First-principles data

Calculations on sulvanite Cu3NbS4 (P-43m) with r²SCAN shifted to the HSE06 gap yield a refractive index n (λ → ∞) of 2.54, an electronic contribution to the dielectric constant of 6.44, a RI at 589 nm of 2.74, a νd of 9.3, a lowest photon energy with direct absorption coefficient α_dir ≥ 1 μm⁻¹ of 3.16 eV and a calculated offset of the absorption onset above the band gap of 0.53 eV.
Calculations on NaLiWS4 (Cmcm) with r²SCAN+rVV10 shifted to the HSE06 gap yield a refractive index n (λ → ∞) of 2.31, an electronic contribution to the dielectric constant of 5.33, a RI at 589 nm of 2.53, a long-wavelength birefringence of 0.048, a double refraction for 589 nm light of 0.070 and a lowest photon energy with direct absorption coefficient α_dir ≥ 1 μm⁻¹ of 2.70 eV.
With r²SCAN+U shifted to the HSE06 gap, we obtain for Tl3Ni2PaO6 (C2/m) a refractive index n (λ → ∞) of 2.87, an electronic contribution to the dielectric constant of 8.22, a RI at 589 nm of 3.66, a long-wavelength birefringence of 0.332, a double refraction for 589 nm light of 1.025 and a lowest photon energy with direct absorption coefficient α_dir ≥ 1 μm⁻¹ of 1.77 eV.
When LaAg3(CN)6·3H2O (P63/mcm) is measured, the refractive index is 1.699 (at 589 nm, greatest principal value). Calculations on LaAg3(CN)6·3H2O (P63/mcm) with r²SCAN+rVV10 shifted to the HSE06 gap yield a refractive index n (λ → ∞) of 1.85, an electronic contribution to the dielectric constant of 3.43, a RI at 589 nm of 1.93, a long-wavelength birefringence of 0.127, a double refraction for 589 nm light of 0.080 and a νd of 12.
With r²SCAN shifted to the HSE06 gap, we obtain for LiTiF5 (Immm) a refractive index n (λ → ∞) of 1.53, an electronic contribution to the dielectric constant of 2.34, a RI at 589 nm of 1.55, a long-wavelength birefringence of 0.113, a double refraction for 589 nm light of 0.122 and a νd of 44.
With r²SCAN shifted to the HSE06 gap, we obtain for CuSnAsSe3 (P2_1/m) a refractive index n (λ → ∞) of 4.47, an electronic contribution to the dielectric constant of 20.0, a RI at 589 nm of 4.98, a long-wavelength birefringence of 1.076, a double refraction for 589 nm light of 1.843 and a lowest photon energy with direct absorption coefficient α_dir ≥ 1 μm⁻¹ of 0.84 eV.
Calculations on Sm3CuSiS7 (P63) with r²SCAN shifted to the HSE06 gap yield a refractive index n (λ → ∞) of 2.56, an electronic contribution to the dielectric constant of 6.55, a RI at 589 nm of 2.71, a long-wavelength birefringence of 0.082, a double refraction for 589 nm light of 0.111 and a νd of 13.
Calculations on AlSCl (C2/m) with r²SCAN+rVV10 shifted to the HSE06 gap yield a refractive index n (λ → ∞) of 1.91, an electronic contribution to the dielectric constant of 3.63, a RI at 589 nm of 1.95, a long-wavelength birefringence of 0.057, a double refraction for 589 nm light of 0.064 and a νd of 33.
With r²SCAN shifted to the HSE06 gap, we obtain for BaCuHgF6 (C2) a refractive index n (λ → ∞) of 1.53, an electronic contribution to the dielectric constant of 2.35, a RI at 589 nm of 1.54, a long-wavelength birefringence of 0.062, a double refraction for 589 nm light of 0.066 and a νd of 62.
Calculations on γ-Pb3V2O8 with r²SCAN shifted to the HSE06 gap yield a refractive index n (λ → ∞) of 2.31, an electronic contribution to the dielectric constant of 5.35, a RI at 589 nm of 2.40, a long-wavelength birefringence of 0.036, a double refraction for 589 nm light of 0.029 and a νd of 21.
With r²SCAN shifted to the HSE06 gap, we obtain for KTlCO3 (C2/c) a refractive index n (λ → ∞) of 1.81, an electronic contribution to the dielectric constant of 3.28, a RI at 589 nm of 1.85, a long-wavelength birefringence of 0.166, a double refraction for 589 nm light of 0.180 and a νd of 29.
Calculations on C13H19NO4S (P2_1) with r²SCAN+rVV10 shifted to the HSE06 gap yield a refractive index n (λ → ∞) of 1.64, an electronic contribution to the dielectric constant of 2.68, a RI at 589 nm of 1.65, a long-wavelength birefringence of 0.026, a double refraction for 589 nm light of 0.027 and a νd of 65.
With r²SCAN+rVV10 shifted to the HSE06 gap, we obtain for KGaGe2F8 (P-1) a refractive index n (λ → ∞) of 1.60, an electronic contribution to the dielectric constant of 2.56, a RI at 589 nm of 1.63, a long-wavelength birefringence of 0.098, a double refraction for 589 nm light of 0.116 and a νd of 34.
Calculations on C10H8Cl2N2O2 (Cc) with r²SCAN+rVV10 shifted to the HSE06 gap yield a refractive index n (λ → ∞) of 1.77, an electronic contribution to the dielectric constant of 3.12, a RI at 589 nm of 1.80, a long-wavelength birefringence of 0.138, a double refraction for 589 nm light of 0.153 and a νd of 28.
With r²SCAN+rVV10 shifted to the HSE06 gap, we obtain for SrPbSe2 (P4/mmm) a refractive index n (λ → ∞) of 3.14, an electronic contribution to the dielectric constant of 9.89, a RI at 589 nm of 4.05, a long-wavelength birefringence of 0.057, a double refraction for 589 nm light of 0.088 and a lowest photon energy with direct absorption coefficient α_dir ≥ 1 μm⁻¹ of 1.47 eV.
Calculations on Ba3SrSi2 (Pmc2_1) with r²SCAN shifted to the HSE06 gap yield a refractive index n (λ → ∞) of 3.88, an electronic contribution to the dielectric constant of 15.0, a RI at 589 nm of 3.69, a long-wavelength birefringence of 0.133, a double refraction for 589 nm light of 0.615 and a lowest photon energy with direct absorption coefficient α_dir ≥ 1 μm⁻¹ of 0.64 eV.
With r²SCAN+rVV10 shifted to the HSE06 gap, we obtain for GaMo4Te8 (F-43m) a refractive index n (λ → ∞) of 3.93, an electronic contribution to the dielectric constant of 15.4, a RI at 589 nm of 4.47, a lowest photon energy with direct absorption coefficient α_dir ≥ 1 μm⁻¹ of 0.78 eV, a calculated offset of the absorption onset above the band gap of 0.03 eV and a lowest photon energy with direct absorption coefficient α_dir ≥ 10 μm⁻¹ of 1.84 eV.
Calculations on CsRh(HF2)F4 (P-1) with r²SCAN shifted to the HSE06 gap yield a refractive index n (λ → ∞) of 1.60, an electronic contribution to the dielectric constant of 2.57, a RI at 589 nm of 1.63, a long-wavelength birefringence of 0.154, a double refraction for 589 nm light of 0.174 and a lowest photon energy with direct absorption coefficient α_dir ≥ 1 μm⁻¹ of 2.65 eV.
Calculations on WBr2Cl2 (C2/m) with r²SCAN+U+rVV10 shifted to the HSE06 gap yield a refractive index n (λ → ∞) of 2.25, an electronic contribution to the dielectric constant of 5.08, a RI at 589 nm of 2.58, a long-wavelength birefringence of 0.234, a double refraction for 589 nm light of 0.572 and a lowest photon energy with direct absorption coefficient α_dir ≥ 1 μm⁻¹ of 2.22 eV.
With r²SCAN shifted to the HSE06 gap, we obtain for Rb2HfO2(OH)2 (C2/m) a refractive index n (λ → ∞) of 1.71, an electronic contribution to the dielectric constant of 2.94, a RI at 589 nm of 1.74, a long-wavelength birefringence of 0.104, a double refraction for 589 nm light of 0.110 and a νd of 49.
Calculations on CsRbOsO4 (I-4) with r²SCAN+rVV10 shifted to the HSE06 gap yield a refractive index n (λ → ∞) of 1.75, an electronic contribution to the dielectric constant of 3.08, a RI at 589 nm of 1.81, a long-wavelength birefringence of 0.213, a double refraction for 589 nm light of 0.248 and a νd of 14.
Calculations on Be4B6O12S (I-43m) with r²SCAN shifted to the HSE06 gap yield a refractive index n (λ → ∞) of 1.73, an electronic contribution to the dielectric constant of 3.00, a RI at 589 nm of 1.74, a νd of 80, a lowest photon energy with direct absorption coefficient α_dir ≥ 1 μm⁻¹ of 9.09 eV and a calculated offset of the absorption onset above the band gap of 0.00 eV.
Calculations on AlWReO8 (P3m1) with r²SCAN+rVV10 shifted to the HSE06 gap yield a refractive index n (λ → ∞) of 1.93, an electronic contribution to the dielectric constant of 3.71, a RI at 589 nm of 1.97, a long-wavelength birefringence of 0.060, a double refraction for 589 nm light of 0.065 and a νd of 30.
Calculations on C15H10Cl2N2O2 (P-1) with r²SCAN+rVV10 shifted to the HSE06 gap yield a refractive index n (λ → ∞) of 1.94, an electronic contribution to the dielectric constant of 3.76, a RI at 589 nm of 2.13, a long-wavelength birefringence of 0.638, a double refraction for 589 nm light of 0.980 and a lowest photon energy with direct absorption coefficient α_dir ≥ 1 μm⁻¹ of 2.80 eV.
Calculations on CaMgRuH6 (F-43m) with r²SCAN shifted to the HSE06 gap yield a refractive index n (λ → ∞) of 2.14, an electronic contribution to the dielectric constant of 4.58, a RI at 589 nm of 2.20, a νd of 29, a lowest photon energy with direct absorption coefficient α_dir ≥ 1 μm⁻¹ of 4.97 eV and a calculated offset of the absorption onset above the band gap of 0.82 eV.
Calculations on Ag3AsO4 (P-43n) with r²SCAN shifted to the HSE06 gap yield a refractive index n (λ → ∞) of 2.10, an electronic contribution to the dielectric constant of 4.40, a RI at 589 nm of 2.15, a lowest photon energy with direct absorption coefficient α_dir ≥ 1 μm⁻¹ of 1.39 eV, a calculated offset of the absorption onset above the band gap of 0.14 eV and a lowest photon energy with direct absorption coefficient α_dir ≥ 10 μm⁻¹ of 3.69 eV.
With r²SCAN+U shifted to the HSE06 gap, we obtain for FeTiF6 (P-1) a refractive index n (λ → ∞) of 1.64, an electronic contribution to the dielectric constant of 2.69, a RI at 589 nm of 1.80, a long-wavelength birefringence of 0.089, a double refraction for 589 nm light of 0.290 and a lowest photon energy with direct absorption coefficient α_dir ≥ 1 μm⁻¹ of 2.25 eV.
With r²SCAN shifted to the HSE06 gap, we obtain for Tl2NiPd3Se6 (P-3m1) a refractive index n (λ → ∞) of 4.77, an electronic contribution to the dielectric constant of 22.8, a RI at 589 nm of 4.14, a long-wavelength birefringence of 0.116, a double refraction for 589 nm light of 0.280 and a lowest photon energy with direct absorption coefficient α_dir ≥ 1 μm⁻¹ of 0.55 eV.
With r²SCAN+U shifted to the HSE06 gap, we obtain for YFePoO6 (P-31c) a refractive index n (λ → ∞) of 2.10, an electronic contribution to the dielectric constant of 4.41, a RI at 589 nm of 2.19, a long-wavelength birefringence of 0.117, a double refraction for 589 nm light of 0.135 and a νd of 14.
Calculations on Na2MnUN4 (P2/m) with r²SCAN shifted to the HSE06 gap yield a refractive index n (λ → ∞) of 2.92, an electronic contribution to the dielectric constant of 8.55, a RI at 589 nm of 3.60, a long-wavelength birefringence of 0.785, a double refraction for 589 nm light of 1.683 and a lowest photon energy with direct absorption coefficient α_dir ≥ 1 μm⁻¹ of 1.72 eV.
With r²SCAN shifted to the HSE06 gap, we obtain for NaZnAsO4·2H2O (P-1) a refractive index n (λ → ∞) of 1.61, an electronic contribution to the dielectric constant of 2.58, a RI at 589 nm of 1.62, a long-wavelength birefringence of 0.038, a double refraction for 589 nm light of 0.039 and a νd of 50.
With r²SCAN shifted to the HSE06 gap+SOC, we obtain for UO2(IO3)2 (P21/c) a refractive index n (λ → ∞) of 1.98, an electronic contribution to the dielectric constant of 3.90, a RI at 589 nm of 2.03, a long-wavelength birefringence of 0.169, a double refraction for 589 nm light of 0.192 and a νd of 26.